DFT results

[r2SCAN+SOC] Sr2Sb2O2S3 (C2/m, no. 12), mobile holes (h⁺): thermopower at 900 K for a doping level of 1e+18 cm⁻³ = 636 μV K⁻¹, thermopower at 900 K for a doping level of 1e+19 cm⁻³ = 441 μV K⁻¹, thermopower at 900 K for a doping level of 1e+20 cm⁻³ = 253 μV K⁻¹, thermopower at 900 K for a doping level of 1e+21 cm⁻³ = 103 μV K⁻¹
[DFT (r2SCAN)] CoRuZrSi2 (F222, no. 22): enthalpy of formation = -0.78 eV per atom
[anisotropic Eliashberg theory in r2SCAN] ordered Hf0.75Zr0.25N (P-6m2, no. 187): Tc within anisotropic Migdal-Eliashberg theory at the r2SCAN level = 0.0 K
[DFT (r2SCAN)] Sc2MgPd4In (P4/mmm, no. 123): enthalpy of formation = -0.85 eV per atom
[DFT (r2SCAN)] FrLaF4 (Pnma, no. 62), at 300 K: frequency ω at which the normalized cumulative κL reaches 50% = 38 cm^-1, frequency ω at which the normalized cumulative κL reaches 90% = 120 cm^-1
[DFT (r2SCAN)] NaCm(CO3)2 (Pmc2_1, no. 26): splitting between the top valence band and the next same-spin band = 0.00 eV
[r2SCAN+rVV10] PbGeTeO6 (P312): cell volume per atom = 13.6 A^3/atom
[DFT (r2SCAN)] BaCo2Ge2 (I4/mmm), neutral Co vacancy, Co-rich: defect formation enthalpy ΔHf = 0.49 eV